DFT results

- monoclinic Cs6Fe2O5 (space group C2/m): PBE+U cell volume 705.1 Å³, number of formula units Z 2
- trigonal K2AgIrH6 (space group P-3m1): MACE-MPA-0 (machine-learned potential) cell volume (10 atoms) 156.1 Å³, volume per atom 15.61 Å³
- orthorhombic NaNpO4 (space group Cmmm): r²SCAN cell volume (12 atoms) 170.9 Å³
- orthorhombic zinc germanium diarsenide (space group Pna21): MACE-MPA-0 (machine-learned potential) cell volume (Z = 4) 376.4 Å³